Computed values

r²SCAN gives double perovskite LiPr$_{2}$IrO$_{6}$ a maximum atomic-sphere spin moment excluding 4f moments of 0.80 μ_B and a total energy of the lowest non-AM ordering minus that of the lowest AM ordering of -22 meV per magnetic atom.